[r²SCAN with HSE06 band edges] Rb2WO4 [C2/m], F on O's site, site 4i at 0.41 0 0.65: (+/0) charge transition level above the VBM = 3.93 eV, (+/0) charge transition level below the CBM = 2.25 eV, (0/−) charge transition level above the VBM = 5.28 eV, (0/−) charge transition level below the CBM = 0.89 eV
[r²SCAN+D3(BJ)] silyl bromide [#36], at 1 GPa: average volume per atom = 15.6 Å^3/atom
[r²SCAN with HSE06 band edges] Mg2TaN3 [#12], point defect H(i), in the growth that favours it most: defect formation energy ΔH_D,q (q = +1, E_F = E_V) = -0.19 eV, defect formation energy ΔH_D,q (q = 0, E_F = E_V) = 1.94 eV
[r²SCAN+U] Cu2Co3O8 [#2]: n(Cu 3d) per atom summed over filled states = 9.0, occupied Cu 3d band center relative to the valence band maximum = -4.68 eV, n(Co 3d) per atom summed over filled states = 7.1, occupied Co 3d band center relative to the valence band maximum = -2.66 eV, n(O 2p) per atom summed over filled states = 4.9, occupied O 2p band center relative to the valence band maximum = -3.65 eV
[DFT-r2SCAN] HfTeO5 [Cc]: shear modulus of elasticity = 69 GPa, E = 174 GPa
[r²SCAN+U] Ba2CoIr3O12 [C2/m]: C44 = 73.2 GPa, C66 = 55.7 GPa
[DFT-PBEsol] ordered AlP0.25As0.75 [#160], +1% biaxial strain in the (0001) plane: lowest optical phonon frequency at Γ (imaginary shown as negative) = 59.38 1/cm, κ_l,avg (300 K) = 43.99 W/(m·K), phonon thermal conductivity perpendicular to the c-axis at 300 K = 48.76 W/(m·K), average κ_L at 300 K (isotopically pure) = 43.99 W/(m·K)
[DFT-r2SCAN] Ta3Re3N [#227]: shear modulus of elasticity = 97 GPa, E = 263 GPa
[DFT-r2SCAN] Sr2MgIr3Ga4 [#115]: imaginary part of the interband dielectric function at 0.5 eV = 95, imaginary part of the interband dielectric function at 0.75 eV = 61, imaginary part of the interband dielectric function at 1 eV = 36, imaginary part of the interband dielectric function at 1.25 eV = 25, imaginary part of the interband dielectric function at 1.5 eV = 24, imaginary part of the interband dielectric function at 2 eV = 17
[r²SCAN+rVV10] C18H30Cl2O2P2PtS2 [#2]: mean Bader atomic volume of platinum = 22.9 Å3, mean Bader atomic volume of hydrogen = 6.4 Å3, mean Bader atomic volume of carbon = 10.2 Å3, mean Bader atomic volume of phosphorus = 8.8 Å3, mean Bader atomic volume of oxygen = 17.1 Å3, mean Bader atomic volume of sulfur = 23.8 Å3
[DFT-r2SCAN] Na15TlPt8H16F64 [C2]: net magnetic moment μ = 0.00 μB/atom
[DFT-r2SCAN] YTaN2 [Pnma], (012) surface: γ_surf = 1.91 J m⁻²
[DFT-r2SCAN] TaV2Ge2 [P4/mbm], +2% uniaxial strain along [100], other dimensions held: N(E) within ~0.2 eV of E_F = 0.695 states/eV per atom, strain energy E_s = 1.210 meV atom⁻¹, σ (uniaxial, tension positive) = 3.052 GPa
[DFT-HSE06] TiV3O9 [#9]: calculated min. direct gap = 1.59 eV
[DFT-r2SCAN] CuAuAl2S4 [#121]: hull distance = 99 meV atom⁻¹, atomisation energy per atom = 4.10 eV per atom, mass per unit volume = 4.71 g/cm^3, heat of formation with spin-orbit effects included = -0.811 eV per atom
[DFT-r2SCAN] Nb3AuZn [#198]: small-sphere absorption in water over the 400–700 nm range = 11 μm²/μm³, small-sphere absorption in water over the 700–1350 nm range = 3.2 μm²/μm³
[r²SCAN, from the elastic constants] AgCu7P8N16 [I-4]: polycrystalline P-wave velocity V_P = 8.02 km/s, transverse elastic wave velocity v_t of the polycrystalline material = 4.31 km/s, Debye characteristic temperature from elastic data = 668 K
[r²SCAN+rVV10] PbN2I2 [#12]: E_f = -0.44 eV per atom
[r²SCAN, against HSE06's band edges] Zn2SiO4 [Pbca], Au on Si's site: position of the defect's donor level below E_CBM = 2.58 eV, acceptor energy level E_A measured from the top of the valence band = 2.45 eV, ionization energy of the deepest defect level, measured from the nearer band edge = 2.20 eV
[HSE12s] Cu2TiTe3 [#11], isolated sheet, 1 layer (remark: doubtful): calculated minimum direct energy gap = 0.488 eV
[CAM-B3LYP] Zn2PN3 [Cmc21], on the r2SCAN structure: calculated min. direct gap = 8.22 eV
[DFT-PBEsol] half-Heusler ZrPdGe (remark: without LO-TO splitting): ω_max(Γ) = 219 1/cm
[r²SCAN+rVV10] Pd3Sn(110) deposited on CrN(100): shortest nearest-neighbor distance across the interface = 2.12 Å, interface dipole potential step ΔV = 0.61 eV
[r²SCAN+rVV10] sulvanite-type Cu3VTe4 [P-43m], at 600 K: frequency at 50% cumulative lattice thermal conductivity = 32 1/cm, frequency at 90% cumulative lattice thermal conductivity = 66 1/cm
[DFT-HSE06] ordered Mg0.5Hg0.5BeTe2 [#160]: calculated band gap = 1.67 eV
[DFT-HSE06] amorphous NaSiO (atomic ratio Na:Si:O = 22.2:22.2:55.6), substitutional vanadium on the silicon site (remark: this method missed its lab check; a learned potential made the glass; HSE06 spreads holes too much in silica; often inside a band): standard deviation over sites of the vertical charge transition level above the VBM, charge 0 to -1 = 0.43 eV
[DFT-r2SCAN] HfV2Al4 [#139]: net magnetic moment μ = 0.00 μB/atom
[DFT (LDA)] V2MoGe2 [P4/mbm], +1% biaxial strain in the (110) plane: calculated band gap = 0.00 eV
[DFT-r2SCAN] NdFe4Sb12 skutterudite: E_f = -0.11 eV per atom
[DFT-r2SCAN] Zr32N31 [#221], no spin: mass per unit volume = 7.21 g/cm^3, atomisation energy per atom = 7.16 eV per atom, DOS at the Fermi level = 0.325 per eV per atom
[DFT-r2SCAN] ordered Mg0.5Hg0.5S [#160] (remark: doubtful: two programs disagree under PBEsol): κ_l,avg (300 K) = 3.333 W/(m·K), lattice thermal conductivity κ_L along c at 300 K = 1.522 W/(m·K), average κ_L at 300 K (isotopically pure) = 3.388 W/(m·K)
[DFT-r2SCAN] Sc2InN3 [#47], neutral point defect Va(In), 24-atom cell (remark: doubtful: the moment doesn't fit the electron count, so bands are partly filled on this k-mesh): total spin magnetic moment of the cell = 2.824 μ_B, largest atomic spin magnetic moment = 0.526 μ_B